Computed values

Task: estimate the r2SCAN result for Sr2Ca2P2O (I4/mmm) (at 300 K).
Answer: median mean free path of heat-carrying phonons 44 nm, median group velocity of heat-carrying phonons 3.3 km/s and median phonon scattering time for heat-carrying modes 11 ps

Q: What does r2SCAN with HSE06 band edges give for a Sm_Na center in Na₂CuH₃ (Cmce) (site 8f at 0 0.05 0.15)?
A: The number of unpaired non-4f electrons (q = +2) is 0.00, the number of unpaired non-4f electrons (q = +1) is 1, the number of unpaired non-4f electrons (q = -1) is 1 and the number of unpaired non-4f electrons (q = -2) is 0.00.

Task: estimate the r2SCAN result for BaLa₂Mn₆Si₆ (I4/mmm).
Answer: stiffness matrix element C11 155 GPa, stiffness matrix element C12 25.7 GPa, stiffness matrix element C13 37.9 GPa, stiffness matrix element C33 84.1 GPa, stiffness matrix element C44 67.7 GPa and stiffness matrix element C66 55.5 GPa

Q: What does r2SCAN give for Dion–Jacobson perovskite RbSr₂Nb₃O₁₀?
A: The density of states effective mass for electrons is 0.89 m₀, the effective density of states for electrons at room temperature is 2.1e+19 cm⁻³, the energy offset of the second conduction band from the first is 0.50 eV, the m_h* is 3.6 m₀, the m*_DOS,h is 8.1 m₀ and the 300 K effective density of valence-band states N_V is 5.8e+20 cm⁻³.

Task: estimate the r2SCAN+rVV10 with HSE06 band edges result for Ia-3 Lu2O3(100) on R-3 ZnPdF6(01-12).
Answer: VBO (Lu₂O₃ − ZnPdF₆) 2.23 eV and CBO (Lu₂O₃ − ZnPdF₆) 4.04 eV

Task: estimate the r2SCAN result for Hf₂ZnSi₂ (C2/m).
Answer: electric field gradient V_zz at Zn 3.07 ×10²¹ V/m², electric field gradient asymmetry η at the zinc nucleus 0.42, Zn quadrupolar coupling constant C_Q (absolute value) 9.05 MHz and highest Zn NQR frequency 2.63 MHz

Task: estimate the r2SCAN+rVV10 result for K₃Hg₂Cl₇ (I4/mmm).
Answer: V/N 29.3 Å³/atom

Q: What does r2SCAN give for HfV₂ (I4₁22)?
A: The plasma frequency is 1.57 eV, the root-mean-square Fermi velocity is 1.15 ×10⁵ m/s, the electrical resistivity times electron MFP is 26.0 ×10⁻¹⁶ Ω m², the min. plasma freq. is 1.14 eV, the ω_p,max is 2.20 eV and the ρλ product along the best axis is 14.1 ×10⁻¹⁶ Ω m².

Task: estimate the r2SCAN+rVV10 result for the cubic BAs(110)/cubic Sc₂O₃(100) interface, coincidence cell 2.
Answer: work of interfacial separation 1.23 J/m2, minimum distance across the interface d_min 1.41 angstrom and interfacial dipole energy 1.03 eV

Q: What does r2SCAN+rVV10 with HSE06 band edges give for P42/mnm CoF2(101) on Fm-3m Li2O(111)?
A: The VBO (CoF₂ − Li₂O) is -0.49 eV and the CBO (CoF₂ − Li₂O) is -2.19 eV.

Task: estimate the r2SCAN result for Ag₂B₂SeS₃(20-1) surface (C2) (outermost layer a half layer of Se, subsurface B, from the bulk band edges).
Answer: valence band maximum below the vacuum level 5.77 eV

Q: What does r2SCAN give for Ca6PdO8 (Fm-3m) (at 300 K)?
A: The size of cubic forces relative to harmonic forces in per cent for classical thermal motion is 16, the Γ_4ph as a percentage of Γ_total for heat-carrying phonons is 4 and the coherences' conductivity κ_C as a percentage of total lattice thermal conductivity is 4.

Task: estimate the r2SCAN + SOC result for electrons in the conduction band of CaCO₃ (P321).
Answer: thermopower at room temperature for a doping level of 1e+18 cm⁻³ -582 μV/K, thermopower at room temperature for a doping level of 1e+19 cm⁻³ -385 μV/K, thermopower at room temperature for a doping level of 1e+20 cm⁻³ -201 μV/K and thermopower at room temperature for a doping level of 1e+21 cm⁻³ -90 μV/K

Task: estimate the r2SCAN with HSE06 band edges result for a V_Te center in Cu₁₀Te₄S₁₃ (Cm) (site 2a at 0.7 0 0.47) (remark: further charges may be stable).
Answer: transition level ε(+1/0) measured from the VBM 0.55 eV and donor ionization energy (+1/0) 0.70 eV

Task: estimate the PBEsol result for CuAlTe₂ (R3m) (+4.5% uniaxial strain along [1-100]).
Answer: electronic density of states near the Fermi level (within about 0.2 eV) 0.118 states/eV per atom, strain energy 9.415 meV per atom and uniaxial stress σ (positive in tension) 2.635 GPa

Task: estimate the MACE-MPA-0 (machine-learned potential) result for Ba₃TiZr₂O₉ (P-3m1).
Answer: min. optical phonon freq. at Γ (imag. as negative) 67.15 1/cm